LaFe$_5$P$_3$ (#63) was studied in r2SCAN with spin–orbit coupling, where its magnetocrystalline anisotropy energy per unit volume equals 0.37 MJ/m³, its E$_{MAE}$ equals 0.060 meV per magnetic atom, its anisotropy field equals 0.83 T, its magnetic hardness parameter √(K/(μ₀M_s²)) equals 0.61, its upper bound on (BH)_max equals 250 kJ/m³ and its spin contribution to the magnetization equals 1.12 T.
Cd$_2$HgS$_3$ (#186) was studied in r2SCAN (remark: without LO-TO splitting), where its ω$_{max}$(Γ) equals 292 cm⁻¹.
Ta$_4$MoFe (#123) was studied in r2SCAN, where its logarithmic volume derivative of the magnetic moment equals 2.39 and its bulk modulus equals 217 GPa.
Within r2SCAN with spin–orbit coupling, Mg$_3$NbCo$_8$ (#156) is found to have a magnetocrystalline anisotropy energy per unit volume of 0.68 MJ/m³, an E$_{MAE}$ of 0.083 meV per magnetic atom, an anisotropy field of 1.9 T, a magnetic hardness parameter √(K/(μ₀M_s²)) of 1.02, an upper bound on (BH)_max of 162 kJ/m³ and a spin contribution to the magnetization of 0.90 T.
Within r2SCAN shifted to the HSE06 gap, PdAlCr$_4$S$_8$ (#119) is found to have a long-wavelength refractive index of 3.06, an electronic dielectric constant of 9.38, a refractive index at 589 nm of 3.66, a double refraction at long wavelengths of 0.149, a birefringence (λ = 589 nm) of 0.118 and a direct absorption edge (α = 1 μm⁻¹) of 1.40 eV.
Within SCAN+rVV10, Cd2Zn2S3Se (R3m) is found to have a volume of 23 A^3/atom.
A neutral Sb vacancy (site 7 of 7) in GaAl6Sb7 (R3m) (42-atom cell) was studied in sX-LDA (remark: doubtful), where its net spin magnetization integrated over the cell equals 0.500 μ_B and its maximum site-projected spin moment equals 0.056 μ_B.
Within r2SCAN, the neutral Va$_\text{I}$ defect (next to 3 Sr) in a sheet of Sr$_2$CaI$_6$ (45-atom simulation cell, with respect to the elemental phases) is found to have an E$_f$ of 3.9 eV.